{"compound": "YCu4", "space_group": "I4/mmm", "method": "r²SCAN", "remark": "metallic, and in good metals electrons carry most of the heat", "ratio of bulk modulus to shear modulus": 7.18, "speed of sound (longitudinal) [km/s]": 4.17, "transverse elastic wave velocity v_t [km/s]": 1.43, "mean sound speed [km/s]": 1.62, "Debye temperature (Θ_D) [K]": 195, "minimum lattice thermal conductivity [W/(m·K)]": 0.64}
{"compound": "ZnO(10-10)–Ti2AlC interface", "method": "r²SCAN with HSE06 band edges", "remark": "this method failed its lab check", "n-type Schottky barrier height [eV]": -0.10, "p-type Schottky barrier height [eV]": 2.60}
{"compound": "PtZn2In", "space_group": "P63/mmc", "method": "r²SCAN", "intraband plasma frequency [eV]": 6.30, "root mean square (RMS) electron velocity on the Fermi surface [×10⁵ m/s]": 10.9, "ρλ [×10⁻¹⁶ Ω m²]": 13.8, "smallest principal plasma frequency [eV]": 4.86, "maximum plasma energy ħω_p [eV]": 6.91, "electrical resistivity times electron mean free path (ρ·λ) for transport along the best axis [×10⁻¹⁶ Ω m²]": 11.8}
{"compound": "CuMg14NiO16", "space_group": "Pmmm", "method": "r²SCAN+U", "CBM effective mass [m_e]": 2.90}
{"compound": "HgCdTe2(100) [P-4m2] [zincblende (110)] covered by CdSe(10-10) [P63mc]", "method": "r²SCAN+rVV10 with HSE06 band edges", "valence-band edge of CdSe above that of HgCdTe2 [eV]": -0.648, "conduction-band edge of CdSe above that of HgCdTe2 [eV]": 0.377}
{"compound": "hexagonal InGaO3", "system": "temperature: 300, bands: hse06, carriers: electrons, doping: 19", "method": "AMSET (r²SCAN's bands fitted to HSE06's, with spin-orbit coupling)", "n-type carrier mobility at room temperature computed with AMSET [cm² V⁻¹ s⁻¹]": 314, "second-best-axis μ_n at room temperature computed with AMSET [cm² V⁻¹ s⁻¹]": 314, "POP share of the total electron scattering rate at room temperature (pure crystal) [%]": 97, "inverse electron lifetime due to polar phonons in the impurity-free crystal at room temperature [per ps]": 22.1, "electron mobility at n = 10¹⁹ cm⁻³ and 300 K (AMSET) [cm² V⁻¹ s⁻¹]": 188, "σ (AMSET, n_e = 10¹⁹ cm⁻³, T = 300 K) [S/cm]": 301, "experiment": "InGaO3 (C2/m): electron mobility 19 cm²/(V s) (film, 1.9e+20 carriers per cm³, degenerate n-type)"}
{"compound": "tetragonal SrAu2O4", "space_group": "I41/a", "system": "Sr-site La", "method": "r²SCAN with HSE06 band edges", "remark": "further charges may be stable", "unpaired electron number in the q = +1 state": 0.00, "unpaired electron number in the q = 0 state": 1}
{"compound": "tetragonal YLuNbAsO8", "space_group": "I-4m2", "method": "GGA-PBEsol", "Debye characteristic temperature from elastic data [K]": 412.1}